{"compound": "InAlN2", "space_group": "P3m1", "method": "HSE06", "formation enthalpy [eV/atom]": -0.6}
{"compound": "Y5Ge2B8", "space_group": "P4/mbm, no. 127", "method": "r2SCAN", "formation enthalpy [eV/atom]": -0.8}
{"compound": "Y5NiAg4", "space_group": "P4/mmm", "method": "r2SCAN", "formation enthalpy [eV/atom]": -0.3}
{"compound": "CePt2", "space_group": "Fd-3m, no. 227", "method": "PET-OMATPES (a learned potential that was trained on r²SCAN), at its own relaxed structure and not DFT's", "formation enthalpy [eV/atom]": -1.1}
{"compound": "Mg3RuRh2In3", "space_group": "P-62m, no. 189", "method": "r2SCAN", "formation enthalpy [eV/atom]": -0.3}
{"compound": "C17H13ClCuN2O6", "space_group": "P-1, no. 2", "method": "r²SCAN+rVV10", "formation enthalpy [eV/atom]": -0.1}
{"compound": "HfRhAl", "space_group": "Pnma, no. 62", "method": "r2SCAN", "formation enthalpy [eV/atom]": -0.9}
{"compound": "Zr3SnSi", "space_group": "Cmmm, no. 65", "method": "PET-OMat-S (machine-learned potential)", "formation enthalpy [eV/atom]": -0.7}